Simulation summary

According to r2SCAN, AuZnAl4 (P4/mmm) (remark: metallic, and in good metals electrons carry most of the heat) has a B/G of 1.94, a vl of 5.37 km s⁻¹, a vt of 2.97 km s⁻¹, an average sound velocity of 3.30 km s⁻¹, a Debye temperature TD of 378 K and a minimum lattice contribution to the thermal conductivity of 0.93 W/m·K.

At the the Bethe-Salpeter equation (on r²SCAN's bands, from G0W0's gap) level, Ca2Al3O6 (I-43m) (gap: G0W0) shows a calculated E_opt (lowest bright exciton, QP gap from G0W0) of 2.06 eV.